{"formula": "Zr6MnAg", "sg": "I4/mmm", "xc": "r2SCAN + spin-orbit coupling", "magnetocrystalline anisotropy K [MJ/m³]": 0.074, "magnetocrystalline anisotropy energy [meV per magnetic atom]": 0.079}
{"formula": "Rh4Pt8In", "sg": "C2/m", "xc": "r2SCAN + spin-orbit coupling", "magnetocrystalline anisotropy K [MJ/m³]": 4.90, "magnetocrystalline anisotropy energy [meV per magnetic atom]": 1.5, "anisotropy field [T]": 34, "dimensionless magnetic hardness (κ)": 6.95, "upper bound on (BH)_max [kJ/m³]": 25, "spin magnetization [T]": 0.36}
{"formula": "Ni2CoSi", "sg": "P4/mmm", "xc": "r2SCAN + spin-orbit coupling", "magnetocrystalline anisotropy K [MJ/m³]": 0.74, "magnetocrystalline anisotropy energy [meV per magnetic atom]": 0.19}
{"formula": "FeCoGe₄", "sg": "I4/mcm, No. 140", "xc": "r2SCAN + spin-orbit coupling", "magnetocrystalline anisotropy K [MJ/m³]": 1.02, "magnetocrystalline anisotropy energy [meV per magnetic atom]": 0.55}
{"formula": "VMoAs4", "sg": "Cm", "xc": "r2SCAN + spin-orbit coupling", "magnetocrystalline anisotropy K [MJ/m³]": 0.0053, "magnetocrystalline anisotropy energy [meV per magnetic atom]": 0.0033, "spin magnetization [T]": 0.08}
{"formula": "K₃FeAs₂O₆", "sg": "P3̄m1, No. 164", "xc": "r2SCAN + spin-orbit coupling", "magnetocrystalline anisotropy K [MJ/m³]": 0.064, "magnetocrystalline anisotropy energy [meV per magnetic atom]": 0.075}
{"formula": "Mn₃ZnC₂", "sg": "P6₃/mmc, No. 194", "xc": "r2SCAN + spin-orbit coupling", "magnetocrystalline anisotropy K [MJ/m³]": 0.49, "magnetocrystalline anisotropy energy [meV per magnetic atom]": 0.064, "anisotropy field [T]": 0.93, "dimensionless magnetic hardness (κ)": 0.59, "upper bound on (BH)_max [kJ/m³]": 353, "spin magnetization [T]": 1.33}
{"formula": "LaMnSbO", "sg": "P4/nmm, No. 129", "xc": "r2SCAN + spin-orbit coupling", "magnetocrystalline anisotropy K [MJ/m³]": 0.59, "magnetocrystalline anisotropy energy [meV per magnetic atom]": 0.32}
{"formula": "FeAsSe", "sg": "Pmn2₁, No. 31", "xc": "r2SCAN + spin-orbit coupling", "magnetocrystalline anisotropy K [MJ/m³]": 0.22, "magnetocrystalline anisotropy energy [meV per magnetic atom]": 0.066}
{"formula": "Co₅Pt₂", "sg": "C2/m, No. 12", "xc": "r2SCAN + spin-orbit coupling", "magnetocrystalline anisotropy K [MJ/m³]": 3.20, "magnetocrystalline anisotropy energy [meV per magnetic atom]": 0.34, "anisotropy field [T]": 5.8, "dimensionless magnetic hardness (κ)": 1.43, "upper bound on (BH)_max [kJ/m³]": 390, "spin magnetization [T]": 1.40}
{"formula": "IrPd₄Pt₄", "sg": "I4/mmm, No. 139", "xc": "r2SCAN + spin-orbit coupling", "magnetocrystalline anisotropy K [MJ/m³]": -13.6, "magnetocrystalline anisotropy energy [meV per magnetic atom]": -12, "spin magnetization [T]": 0.36}
{"formula": "ScTiAs2", "sg": "R-3m", "xc": "r2SCAN + spin-orbit coupling", "magnetocrystalline anisotropy K [MJ/m³]": -0.037, "spin magnetization [T]": 0.06}
{"formula": "Hf4MnRu3", "sg": "P4/mmm", "xc": "r2SCAN + spin-orbit coupling", "magnetocrystalline anisotropy K [MJ/m³]": -0.071}
{"formula": "Ni₃IrCu₂", "sg": "Fddd, No. 70", "xc": "r2SCAN + spin-orbit coupling", "magnetocrystalline anisotropy K [MJ/m³]": 8.77, "magnetocrystalline anisotropy energy [meV per magnetic atom]": 0.95, "anisotropy field [T]": 49, "dimensionless magnetic hardness (κ)": 7.31, "upper bound on (BH)_max [kJ/m³]": 41, "spin magnetization [T]": 0.45}
{"formula": "MnGeO₃ (manganese metagermanate)", "sg": "Pmma, No. 51", "xc": "r2SCAN + spin-orbit coupling", "magnetocrystalline anisotropy K [MJ/m³]": 0.21, "magnetocrystalline anisotropy energy [meV per magnetic atom]": 0.066, "experimental value": "MnGeO3 (orthopyroxene (enstatite type), Pbca): magnetic anisotropy constant 0.0043 MJ/m³ (K1 within the (100) plane, antiferromagnetic state)"}
{"formula": "In2Cr2TiS6", "sg": "C2/m", "xc": "r2SCAN + spin-orbit coupling", "magnetocrystalline anisotropy K [MJ/m³]": 0.035, "magnetocrystalline anisotropy energy [meV per magnetic atom]": 0.025}